First-principles data

Compound	Space group	Case	Functional	Remark	Result	measured
TiNb3Cr8	P3m1, No. 156	-	DFT (r2SCAN)	-	energy above hull 140 meV/atom; cohesive energy 4.18 eV/atom; states at Fermi level 0.63 per eV per atom; unenhanced Sommerfeld coefficient 17.9 mJ/(mol K²); density 7.51 g/cm³	-
Sr2AuSn	P4/mmm, No. 123	-	DFT (r2SCAN)	-	energy above hull 85 meV/atom; cohesive energy 3.29 eV/atom; states at Fermi level 0.46 per eV per atom; unenhanced Sommerfeld coefficient 4.28 mJ/(mol K²); density 6.66 g/cm³; formation energy with spin-orbit coupling -0.712 eV/atom	-
Zr3O	R32, No. 155	-	DFT (r2SCAN)	-	isochoric heat capacity (50 K) 18.4 J/(mol K); isochoric heat capacity (100 K) 50.0 J/(mol K); isochoric heat capacity (200 K) 78.4 J/(mol K); isochoric heat capacity (298 K) 88.4 J/(mol K); isochoric heat capacity (600 K) 96.8 J/(mol K); isochoric heat capacity (1000 K) 98.8 J/(mol K)	-
Sr2IrSbN	P4/mmm, No. 123	-	r²SCAN+rVV10	-	energy above hull 76 meV/atom; cohesive energy 4.65 eV/atom; states at Fermi level 0.42 per eV per atom; unenhanced Sommerfeld coefficient 4.95 mJ/(mol K²); density 6.93 g/cm³; formation energy with spin-orbit coupling -0.833 eV/atom	-
Hf3TiSe5Te3	P3m1	-	PBEsol+DMFT	-	electronic heat capacity coefficient γ 5.16 mJ/(mol K²)	-
Co2Ni3	I4/mmm	(001) surface, 17.5 Å film	PBEsol+DMFT	-	electronic heat capacity coefficient γ 138.50 mJ/(mol K²)	-
NiPt	R-3m, No. 166	at the lattice parameters of RuPt	PBEsol+DMFT	-	electronic heat capacity coefficient γ 25.12 mJ/(mol K²)	unstrained Pt0.5Ni0.5 (alloy, disordered fcc, Fm-3m): Sommerfeld coefficient 12.81 mJ/(mol K²) (polycrystal, disordered, low-temperature specific heat)
Ba2PdCuAl4	Amm2, No. 38	-	DFT (r2SCAN)	-	energy above hull 0.0 meV/atom; cohesive energy 3.79 eV/atom; states at Fermi level 0.48 per eV per atom; unenhanced Sommerfeld coefficient 9.12 mJ/(mol K²); density 4.73 g/cm³	-
GaInAsSb	Pmm2	-	PET-OMAD-S (machine-learned potential)	-	lowest optical phonon at the zone centre (negative if imaginary) 49.75 cm⁻¹; mean linear thermal expansion coefficient at 300 K 5.960 10⁻⁶/K; mean Grüneisen parameter at 300 K 0.639; heat capacity at constant pressure at 300 K 95.72 J/(mol K); entropy at 298.15 K 158.76 J/(mol K)	-
MgIrF6	R-3, No. 148	-	DFT (r2SCAN)	-	isochoric heat capacity (50 K) 28.8 J/(mol K); isochoric heat capacity (100 K) 75.2 J/(mol K); isochoric heat capacity (200 K) 135.2 J/(mol K); isochoric heat capacity (298 K) 163.2 J/(mol K); isochoric heat capacity (600 K) 188.8 J/(mol K); isochoric heat capacity (1000 K) 195.2 J/(mol K)	-
Rh3Ni	I4/mmm, No. 139	(1 0 0) slab, 5.6 Å thin film	PBEsol+DMFT	-	electronic heat capacity coefficient γ 31.544 mJ/(mol K²)	-
Sc4MgSb5	Immm, No. 71	-	r²SCAN+rVV10	-	energy above hull 59 meV/atom; cohesive energy 4.19 eV/atom; states at Fermi level 0.27 per eV per atom; unenhanced Sommerfeld coefficient 6.4 mJ/(mol K²); density 5.32 g/cm³; formation energy with spin-orbit coupling -0.931 eV/atom	-
GdCuO2	R-3m, No. 166	-	DFT (r2SCAN)	-	isochoric heat capacity (50 K) 23.2 J/(mol K); isochoric heat capacity (100 K) 44.4 J/(mol K); isochoric heat capacity (200 K) 70.0 J/(mol K); isochoric heat capacity (298 K) 82.4 J/(mol K); isochoric heat capacity (600 K) 94.4 J/(mol K); isochoric heat capacity (1000 K) 97.6 J/(mol K)	-
CoIrSn4	P4/mmm	-	DFT (r2SCAN)	-	energy above hull 41 meV/atom; cohesive energy 4.26 eV/atom; states at Fermi level 0.40 per eV per atom; unenhanced Sommerfeld coefficient 5.70 mJ/(mol K²); density 9.83 g/cm³; formation energy with spin-orbit coupling -0.099 eV/atom	-
germania (GeO2)	I-4m2, No. 119	-	DFT (r2SCAN)	-	isochoric heat capacity (50 K) 10.2 J/(mol K); isochoric heat capacity (100 K) 23.4 J/(mol K); isochoric heat capacity (200 K) 41.1 J/(mol K); isochoric heat capacity (298 K) 52.2 J/(mol K); isochoric heat capacity (600 K) 66.6 J/(mol K); isochoric heat capacity (1000 K) 71.4 J/(mol K)	GeO2 (hexagonal, P3121): heat capacity 12.45 cal/(mol K) (298.15 K)
K2NaInCl6	P21/c	-	r²SCAN+rVV10	-	vibrational entropy (50 K) 57 J/(mol K); vibrational entropy (100 K) 152 J/(mol K); vibrational entropy (200 K) 293 J/(mol K); vibrational entropy (298 K) 386 J/(mol K); vibrational entropy (600 K) 556 J/(mol K); vibrational entropy (1000 K) 682 J/(mol K)	-
alpha-NaCuPO4	-	-	DFT (r2SCAN)	-	isochoric heat capacity (50 K) 21.0 J/(mol K); isochoric heat capacity (100 K) 56.7 J/(mol K); isochoric heat capacity (200 K) 98.7 J/(mol K); isochoric heat capacity (298 K) 122.5 J/(mol K); isochoric heat capacity (600 K) 154.7 J/(mol K); isochoric heat capacity (1000 K) 166.6 J/(mol K)	-
Ca2Pt7GaP3	I-4m2, No. 119	-	DFT (r2SCAN)	-	energy above hull 0.0 meV/atom; cohesive energy 5.31 eV/atom; states at Fermi level 0.31 per eV per atom; unenhanced Sommerfeld coefficient 9.6 mJ/(mol K²); density 12.27 g/cm³; formation energy with spin-orbit coupling -0.901 eV/atom	-
(HfO2)0.67(ZrO2)0.25(ZnO)0.08 glass	-	-	r²SCAN+rVV10	a learned potential made the glass	vibrational entropy at 300 K 2.45 k_B per atom; zero-point energy 66.7 meV/atom	-
PtCoAl	P-62m, No. 189	-	PBEsol+DMFT	-	electronic heat capacity coefficient γ 30.18 mJ/(mol K²)	-
GdSiBr	P-3m1	-	r²SCAN+rVV10	-	energy above hull 0.0 meV/atom; cohesive energy 4.90 eV/atom; states at Fermi level 0.23 per eV per atom; unenhanced Sommerfeld coefficient 1.65 mJ/(mol K²); density 5.90 g/cm³	-
Er4GaS2	Cmcm, No. 63	-	r²SCAN, harmonic, at constant volume	-	harmonic heat capacity at 298 K by r2SCAN 163.8 J/(mol K)	-
ZrTa2C2	R-3m, No. 166	-	a learned potential, harmonic, on a structure that the potential relaxed and DFT didn't	-	ratio of the lowest phonon gap's upper edge to its lower (1 if there is no gap) by a learned potential 1.81; zero-point energy by a learned potential 65.8 meV per atom; vibrational entropy at 298 K by a learned potential 103.0 J/(mol K)	-
CaLa6Rh4	P1, No. 1	-	DFT (r2SCAN)	-	energy above hull 57 meV/atom; cohesive energy 4.89 eV/atom; states at Fermi level 0.66 per eV per atom; unenhanced Sommerfeld coefficient 17.2 mJ/(mol K²); density 6.85 g/cm³	-
SrPbHfNbO6	P4/nmm, No. 129	at the lattice parameters of BaPbHfNbO6	PBEsol+DMFT	-	electronic heat capacity coefficient γ 13.53 mJ/(mol K²)	-
Fe3CoNi	R3m, No. 160	-	PBEsol+DMFT	not the ground state	electronic heat capacity coefficient γ 67.80 mJ/(mol K²)	-
Ni5GaAl2	Cmmm, No. 65	-	DFT (r2SCAN)	-	energy above hull 0.0 meV/atom; cohesive energy 4.66 eV/atom; states at Fermi level 0.48 per eV per atom; unenhanced Sommerfeld coefficient 9.12 mJ/(mol K²); density 7.61 g/cm³	-
LaMgNi2	Pnma	-	DFT (r2SCAN)	-	energy above hull 35 meV/atom; cohesive energy 3.94 eV/atom; states at Fermi level 0.65 per eV per atom; unenhanced Sommerfeld coefficient 6.08 mJ/(mol K²); density 5.98 g/cm³	-
(SiO2)0.883(B2O3)0.061(Li2O)0.056 glass	-	-	r²SCAN+rVV10	a learned potential made the glass	vibrational entropy at 300 K 1.71 k_B per atom; zero-point energy 105 meV/atom	-
CsCoS2	Immm, No. 71	uniaxial [001] strain of -2.4%	PBEsol+DMFT	-	electronic heat capacity coefficient γ 21.472 mJ/(mol K²)	-
NaCaAsO4	Pnma, No. 62	-	DFT (r2SCAN)	-	isochoric heat capacity (50 K) 21.0 J/(mol K); isochoric heat capacity (100 K) 60.9 J/(mol K); isochoric heat capacity (200 K) 109.2 J/(mol K); isochoric heat capacity (298 K) 133.0 J/(mol K); isochoric heat capacity (600 K) 160.3 J/(mol K); isochoric heat capacity (1000 K) 169.4 J/(mol K)	-
Ca3Pd	Pnma, No. 62	-	DFT (r2SCAN)	-	vibrational entropy (50 K) 26.0 J/(mol K); vibrational entropy (100 K) 68.4 J/(mol K); vibrational entropy (200 K) 128.4 J/(mol K); vibrational entropy (298 K) 166.4 J/(mol K); vibrational entropy (600 K) 234.8 J/(mol K); vibrational entropy (1000 K) 285.6 J/(mol K)	-